* Pt3Cd [Cmmm]: DFT (r2SCAN) net moment per formula unit 0.00 μB
* MnPt₂ [C2/m]: DFT (r2SCAN) net moment per formula unit 0.00 μB
* AlNbVO6 [P42nm]: r2SCAN+U net moment per formula unit 0.00 μB
* Sr3V2O8 [R-3m]: r2SCAN+rVV10 net moment per formula unit 0.00 μB
* hauerite (MnS2) [Pa-3]: PBE0 (remark: in its own antiferromagnetic order) net moment per formula unit 0.00 μB
* GdCd₃ [P6₃/mmc]: HISS (remark: other calculations of this phase find no net moment) net moment per formula unit 7.50 μB
* monoclinic AlNbO₄: DFT (r2SCAN) net moment per formula unit 0.00 μB
* InNbO₃ [R-3]: r2SCAN+rVV10 net moment per formula unit 0.00 μB
* Hf₂FeIr₃ [Cmmm]: PBEsol+SOC (remark: another spin order may be lower) net moment per formula unit 2.05 μB
* CaWAs₂ [P6₃/mmc]: DFT (r2SCAN) net moment per formula unit 0.00 μB
* MnZnSe₂ [P-4m2]: rVV10+SOC (remark: not the ground state) net moment per formula unit 4.99 μB
* Zr₃Cr₂N₅ [C2/m]: HSE12s (remark: another spin order may be lower) net moment per formula unit 4.44 μB
* BaSi3P2Se4 [C2/c]: r2SCAN+rVV10 net moment per formula unit 0.00 μB
* SrMn4InO7 [Cmc21]: DFT (r2SCAN) (remark: another spin order may be lower) net moment per formula unit 0.51 μB
* BaSrMn₂O₆ [P-6m2]: DFT-PBE (remark: not the ground state) net moment per formula unit 6.0 μB
* LaCoNiP₂ [I-4m2]: hybrid DFT (HSE06) net moment per formula unit 1.94 μB